- tetragonal CrGeNbO6 [#102]: r²SCAN+U and HSE06 maximum squared thickness-shear coupling factor 4.1 %, maximum effective transverse piezoelectric coefficient e31,f 1.15 C m⁻², max. energy harvesting FoM 6.8 GPa
- orthorhombic MoCa3N4 [#31]: r2SCAN maximum squared thickness-shear coupling factor 26.9 %, maximum effective transverse piezoelectric coefficient e31,f 1.70 C m⁻², max. energy harvesting FoM 20.6 GPa
- tetragonal GaFe2AgTe4 [#121]: r²SCAN+rVV10 and PBEsol+U maximum squared thickness-shear coupling factor 0.8 %, maximum effective transverse piezoelectric coefficient e31,f 0.18 C m⁻², max. energy harvesting FoM 0.3 GPa
- hexagonal KMnCO3F [#188]: r²SCAN+U and HSE06 maximum squared thickness-shear coupling factor 1.8 %, maximum effective transverse piezoelectric coefficient e31,f 0.23 C m⁻², max. energy harvesting FoM 0.82 GPa
- ScAs3O9 [Cc]: r2SCAN maximum squared thickness-shear coupling factor 1.6 %, maximum effective transverse piezoelectric coefficient e31,f 0.22 C m⁻², max. energy harvesting FoM 0.67 GPa